Simulation summary

At the DFT-r2SCAN level, MgNi2O3(O2) (Cmcm) shows a unit cell volume of 408.0 Å³ and a number of formula units Z of 4.
According to r2SCAN+rVV10, ZnBeBr4 (I222) has a unit cell volume of 338.3 Å³ and a number of atoms in the cell of 12.
At the DFT-r2SCAN level, Cs10P2Te3 (Cmmm) shows a unit cell volume (Z = 2) of 1500 Å³.
According to rVV10, CI3F3Si (C2/m) has a unit cell volume of 889.8 Å³ and a number of formula units Z of 4.
At the DFT-r2SCAN level, K2TaRuO6 (Fm-3m) (remark: not the ground state) shows a unit cell volume of 491.1 Å³ and a number of formula units Z of 4.
According to DFT-r2SCAN, PdAu6Sn (P-6m2) has a unit cell volume (8 atoms) of 142.2 Å³.
According to MACE-MPA-0 (machine-learned potential), LiGaGe-type LiZnSb has a unit cell volume (6 atoms) of 123.9 Å³.
At the r2SCAN+U+rVV10 level, Cs3AgCo2Cl8 (P-3m1) shows a unit cell volume of 422.5 Å³ and a number of formula units Z of 1.
According to DFT-PBEsol, RhCo3P (Pm-3m) has a unit cell volume (5 atoms) of 66.10 Å³.
At the AM05 level, MgZrRu4 (F-43m) shows a unit cell volume (24 atoms) of 374.3 Å³.
At the DFT-r2SCAN level, Na3Ir3SeS5 (Cm) shows a unit cell volume of 436.6 Å³ and a number of atoms in the cell of 24.
According to DFT (LDA), Sr2SBr2 (Ibam) (remark: doubtful: it relaxed to a cell whose proportions differ from the given one's by over 8%) has a unit cell volume of 620.3 Å³ and a number of atoms in the cell of 20.